Calculated properties

YCuSn [P6_3mc, no. 186] was studied in r²SCAN, where its calculated SOC-corrected band gap equals 0.00 eV.

Ca2ZnSb2 [Ibam, no. 72] (T = 300 K) was studied in r2SCAN+rVV10, where its percentage ratio of third-order to harmonic forces under classical thermal sampling equals 21, its percent 4-phonon contribution to τ⁻¹ of heat-carrying phonons equals 7 and its percentage of lattice thermal conductivity from wave-like tunnelling equals 6.

CaY2SnN [P4/mmm] was studied in r²SCAN, where its bare conduction-electron plasma energy Ep equals 3.28 eV, its lowest-energy plasmon equals 8.25 eV, its solar energy absorption of an opaque layer equals 60 %, its luminous transmittance T_lum for a 10 nm thin film equals 43 %, its hyperbolic bandwidth equals 0.00 eV and its mean interband ε″ (800–2500 nm) equals 11.

a film of cubic AgBr(110) on cubic Y3Al5O12(110) was studied in r2SCAN+rVV10, where its closest atomic contact across the interface equals 2.16 angstrom.